Simulation summary

[r²SCAN+U+rVV10] Ag1 Cl6 Mo1 Tl1 in No. 4: E_form = -1.00 eV atom⁻¹
[DFT-r2SCAN] Pt7 Rh4 Ru1 in No. 164: E_form = 0.01 eV atom⁻¹